Computed values

| compound | theory | work per unit area to separate the interface into two free surfaces [J/m2] | smallest cross-interface atomic separation [Å] | interface dipole [eV] |
|---|---|---|---|---|
| P4/nmm LaOCl(001) on Pm-3m CsHgF3(100) | r2SCAN+rVV10 | 0.468 | 2.45 | 2.04 |